Computed values

With DFT (r2SCAN), we obtain for AsCaZn (No. 12) a ⟨q_Bader⟩(Ca) of 1.42 e, a ⟨q_Bader⟩(Zn) of 0.07 e and a ⟨q_Bader⟩(As) of -1.48 e.
Calculations on AlCr6Si (No. 200) with DFT (r2SCAN) yield a magnetic moment per atom of 0.0 μ_B/atom.
With hybrid DFT (HSE06), we obtain for the (100) surface plane of F3ISn2 (No. 63) (outermost layer half a layer of F3ISn2, subsurface F3ISn2, from the bulk band edges) an E_vac − E_VBM of 5.8 eV.
Calculations on PdSeSi (No. 29) with r²SCAN+rVV10 yield a magnetic moment per atom of 0.0 μ_B/atom.
With hybrid DFT (HSE06), we obtain for Mn2SnBr6 (C2/m) a calculated min. direct gap of 3.53 eV and a bandgap calculated with spin–orbit coupling (SOC) of 3.16 eV.
Calculations on BCoNb (No. 62) with DFT (r2SCAN) (remark: the magnetic order is undecided) yield a max. atomic moment of 0.33 μ_B, a μ0M of 0.13 T, a magnitude of the spin polarization at the Fermi level of 12 % and an energy of the lowest non-ferromagnetic order relative to the ferromagnetic state of 1 meV per magnetic atom.
Calculations on Nb3S6Y (No. 193) with r²SCAN + SOC (remark: The undoped crystal's own electrons and holes change the coefficient by 10 μV/K or more up to 10¹⁸ per cm³ at 600 K and up to 10¹⁹ at 900 K, and the second set's often at heavier doping and lower temperature too. Those values hang on the gap, and on giving electrons and holes the same relaxation time. r2SCAN usually makes a gap too narrow. HSE06 gives these bands a gap of 0.85 eV) yield a ratio of electrical conductivity to relaxation time at 300 K without doping of 8.1e-05 ×10¹⁸ per Ω m s, a ratio of electrical conductivity to relaxation time at 600 K without doping of 0.033 ×10¹⁸ per Ω m s and a ratio of electrical conductivity to relaxation time at 900 K without doping of 0.31 ×10¹⁸ per Ω m s.
Calculations on AuSbSr2 (No. 225) with r²SCAN+rVV10 yield a modulus of elasticity in shear of 25.7 GPa, a modulus of elasticity in tension of 64.3 GPa, a ν of 0.25, a density of 6.82 g/cc, a bulk modulus under hydrostatic loading of 42.8 GPa and a universal anisotropy index A^U of 0.36.
Calculations on IrSc2Si2 (No. 12) with DFT (r2SCAN) yield a CIELAB lightness L* of 73, an a* coordinate in CIELAB color space of 1, a b* of 0.00 and a CIE 1976 a,b chroma of 1.
With DFT (r2SCAN), we obtain for LaNOSr (No. 160) a static dielectric constant of 39.
With DFT (r2SCAN), we obtain for Ag2CaGaS4 (No. 121) a bulk elastic modulus of 60 GPa.
Calculations on Cs2InLiSb2 (No. 72) with r²SCAN+rVV10 yield a calculated band gap of 0.8 eV.
With DFT (r2SCAN), we obtain for OsP4Ru (No. 10) a density of 7.827 g/cc, a mean nearest-neighbor separation of 2.274 Å, a length of lattice vector a of 5.104 Å, a unit-cell parameter b of 2.923 Å, a length of lattice vector c of 5.905 Å and a lattice parameter β (conventional cell) of 90.05 degrees.
Calculations on Cu2BeGeS4 (I-42m) with HSE06 + SOC yield an intrinsic a-axis thermopower at 900 K of -373 μV K⁻¹ and a thermoelectric power of the undoped crystal parallel to the c axis at 900 K of 444 μV K⁻¹.
Calculations on Cs2SrV3F12 (C2/m) with r²SCAN+U yield a magnetic transition temperature from mean-field theory (MFT) of 183 K, a Weiss constant θ of 183 K and a bandwidth of the spin-wave dispersion of 106 meV.
Calculations on I4/mcm KN3(100)/P63mc CdS(10-10) with r²SCAN+rVV10 yield an ideal work of separation of 0.342 J m-2, a shortest interatomic distance across the interface of 2.40 Å and an interfacial dipole of -1.18 eV.